First-principles data

According to PET-MAD-S 1.6 (machine-learned potential), ordered Sc0.25Al0.75N (P3m1) has a cell volume (8 atoms) of 91.02 Å³.
At the DFT (r2SCAN) level, Zr2IrSn (Pnma) shows a cell volume of 351.7 Å³, a number of formula units Z of 4 and a volume per atom of 21.98 Å³.